Calculated properties

K2CoS2 (space group Ibam) by DFT-r2SCAN → net magnetization 0.0 Bohr magnetons per atom
PbNiF8 (space group P-1) by r2SCAN+rVV10 → net magnetization 0.0 Bohr magnetons per atom
Au3Si (space group Pnma) by DFT-r2SCAN → net magnetization 0.0 Bohr magnetons per atom
HgNiS2 (space group C2/m) by r2SCAN+rVV10 → net magnetization 0.0 Bohr magnetons per atom
FeSc2 (space group P-1) by DFT-r2SCAN (remark: the magnetic order is undecided) → net magnetization 0.0 Bohr magnetons per atom
CsHgNbTe4 (space group I-4) by DFT-r2SCAN → net magnetization 0.0 Bohr magnetons per atom
CoCuGa3 (space group P-3m1) by DFT-r2SCAN → net magnetization 0.0 Bohr magnetons per atom
BPd6Tl2 (space group Fm-3m) by DFT-r2SCAN → net magnetization 0.0 Bohr magnetons per atom
RbPbF3 (space group Pna21) by r2SCAN+rVV10 → net magnetization 0.0 Bohr magnetons per atom
Pt4Ge (space group Cmmm) by DFT-PBEsol → net magnetization 0.0 Bohr magnetons per atom
La3Po4 (space group I-43d) by r2SCAN+rVV10 → net magnetization 0.0 Bohr magnetons per atom
PoSe2 (space group C2/m) by r2SCAN+D4 → net magnetization 0.0 Bohr magnetons per atom
Ba2CoO6Ru (space group I4/mmm) by DFT-r2SCAN → net magnetization 0.0 Bohr magnetons per atom
AlCo2Cu2In (space group P3m1), 1 + 1 superlattice by SCAN → net magnetization 0.6 Bohr magnetons per atom
MoH (space group Fm-3m) by DFT-PBE → net magnetization 0.0 Bohr magnetons per atom
AgRhS2 (space group R3m) by DFT-r2SCAN → net magnetization 0.0 Bohr magnetons per atom